SrGeSeO6 [P312, trigonal]; r2SCAN; mean Bader basin volume (Sr): 17.5 Å³; mean Bader basin volume (Ge): 6.1 Å³; mean Bader basin volume (Se): 6.3 Å³; mean Bader basin volume (O): 13.9 Å³
Bi2ZnVO6 [Cm, monoclinic]; r²SCAN+U; mean Bader basin volume (Bi): 19.3 Å³; mean Bader basin volume (Zn): 10.0 Å³; mean Bader basin volume (V): 7.6 Å³; mean Bader basin volume (O): 13.2 Å³